Calculated properties

formula; symmetry; method; result
BaLaMnS4; Cmcm; r2SCAN; "E above hull 68 meV per atom; E_coh 4.89 eV atom⁻¹; DOS at the Fermi level 0.13 per eV per atom; bare Sommerfeld coefficient 2.10 mJ/(mol K²); ρ 4.59 g/cc"
As3HfY2; No. 164; r2SCAN; "E above hull 11 meV per atom; E_coh 5.45 eV atom⁻¹; DOS at the Fermi level 0.25 per eV per atom; bare Sommerfeld coefficient 3.54 mJ/(mol K²); ρ 7.08 g/cc; heat of formation with spin-orbit effects included -1.583 eV atom⁻¹"
MnRb4S4; No. 137; r2SCAN+rVV10; "E above hull 54 meV per atom; E_coh 3.30 eV atom⁻¹; DOS at the Fermi level 0.13 per eV per atom; bare Sommerfeld coefficient 2.70 mJ/(mol K²); ρ 3.08 g/cc"
AuLaPdSn; No. 186; r2SCAN; "E above hull 65 meV per atom; E_coh 4.48 eV atom⁻¹; DOS at the Fermi level 0.80 per eV per atom; bare Sommerfeld coefficient 7.56 mJ/(mol K²); ρ 10.11 g/cc; heat of formation with spin-orbit effects included -0.809 eV atom⁻¹"
Ac2IRh2; No. 187; r2SCAN+rVV10; "E above hull 0.0 meV per atom; E_coh 5.18 eV atom⁻¹; DOS at the Fermi level 0.60 per eV per atom; bare Sommerfeld coefficient 7.10 mJ/(mol K²); ρ 8.58 g/cc; heat of formation with spin-orbit effects included -1.012 eV atom⁻¹"
Al2Ni4Sr3; No. 12; r2SCAN; "E above hull 112 meV per atom; E_coh 3.70 eV atom⁻¹; DOS at the Fermi level 0.58 per eV per atom; bare Sommerfeld coefficient 12.33 mJ/(mol K²); ρ 4.75 g/cc"
BaCaCoLa2; No. 123; r2SCAN; "E above hull 110 meV per atom; E_coh 3.27 eV atom⁻¹; DOS at the Fermi level 0.88 per eV per atom; bare Sommerfeld coefficient 10.45 mJ/(mol K²); ρ 4.65 g/cc"
MnPPd; No. 189; r2SCAN; "E above hull 63 meV per atom; E_coh 4.06 eV atom⁻¹; DOS at the Fermi level 0.41 per eV per atom; bare Sommerfeld coefficient 2.88 mJ/(mol K²); ρ 7.79 g/cc"
CuSr; No. 62; r2SCAN; "E above hull 40 meV per atom; E_coh 2.88 eV atom⁻¹; DOS at the Fermi level 0.54 per eV per atom; bare Sommerfeld coefficient 2.52 mJ/(mol K²); ρ 4.44 g/cc"
Al3Cu2Ru; No. 123; r2SCAN; "E above hull 37 meV per atom; E_coh 4.61 eV atom⁻¹; DOS at the Fermi level 0.17 per eV per atom; bare Sommerfeld coefficient 2.40 mJ/(mol K²); ρ 6.54 g/cc"
STe2Zr8; No. 12; r2SCAN; "E above hull 40 meV per atom; E_coh 5.54 eV atom⁻¹; DOS at the Fermi level 0.62 per eV per atom; bare Sommerfeld coefficient 16.2 mJ/(mol K²); ρ 6.91 g/cc; heat of formation with spin-orbit effects included -0.717 eV atom⁻¹"
La8NS3Te3; No. 166; r2SCAN+rVV10; "E above hull 78 meV per atom; E_coh 5.56 eV atom⁻¹; DOS at the Fermi level 0.33 per eV per atom; bare Sommerfeld coefficient 11.7 mJ/(mol K²); ρ 5.89 g/cc; heat of formation with spin-orbit effects included -1.868 eV atom⁻¹"